DFT results

sodium lutetium fluoride (#1) by r2SCAN meta-GGA -> magnetic moment 0.00 μB/formula unit
VNi5 (#123) by DFT-LDA (remark: another spin order may be lower) -> magnetic moment 1.75 μB/formula unit
TiVP2 (#44) by DFT-LDA (remark: doubtful: the smearing may have much effect on the result) -> net magnetic moment 0.00 μB per formula unit
C15 TaCo2 (#227) by OFR2 -> total magnetic moment 0.67 μB/formula unit
ZrVS3Se (P3m1) by SCAN+rVV10 (remark: another spin order may be lower) -> magnetic moment 1.02 μB per formula unit
tritin tetroxide (#14) by HSEsol -> magnetic moment per formula unit 0.00 μB
ZnSe2·5H2O (P21) by r2SCAN+rVV10 -> magnetic moment 0.00 μB per formula unit
NaCo4As12 (#204) by r2SCAN meta-GGA -> net magnetic moment 0.93 μB/formula unit
strontium trisulfide (#113) by HSE06+D3 -> total magnetic moment 0.00 μB per formula unit
Ba4CaMn2MoO12 (#160) by r2SCAN+U -> magnetic moment 0.00 μB per formula unit
NiIrCl6 (#5) by DFT-LDA -> M_tot 1.00 μB per formula unit
AlWCo4 (F-43m) by WC -> net magnetic moment 0.00 μB/formula unit
RuFe2Ni (#123) by r2SCAN meta-GGA (remark: another spin order may be lower) -> magnetic moment per formula unit 7.50 μB
Hf2CrN3 (#71) by HSE06 hybrid DFT (remark: another spin order may be lower) -> total spin moment 2.88 μB per formula unit
Na3WO4Cl (#4) by r2SCAN meta-GGA -> total magnetic moment 0.00 μB/formula unit
V3RhAu (#107) by r2SCAN meta-GGA -> total spin moment 0.00 μB/formula unit
Cs2RbEuCl6 (#166) by r2SCAN+rVV10 -> total spin moment 6.0 μB per formula unit
Li3Ni4SbO8 (C2/m) by r2SCAN+U -> total magnetic moment 4.0 μB per formula unit
Fe5Pt4Mn (#123) by HSE06 hybrid DFT (remark: another spin order may be lower) -> net moment per formula unit 21.92 μB
LaPdBi (#186) by r2SCAN meta-GGA -> net magnetic moment 0.00 μB/formula unit
CoNi3Be5 (#65) by r2SCAN meta-GGA -> total spin moment 0.04 μB per formula unit
stannite copper cobalt tin sulfide by r2SCAN+D4 (remark: in its own antiferromagnetic order) -> magnetic moment 0.00 μB/formula unit
KCoP2O7 (P-1) by PBE+U -> magnetic moment 0.00 μB/formula unit
Zr5TiN6 (#193) by r2SCAN meta-GGA -> total spin moment 0.00 μB/formula unit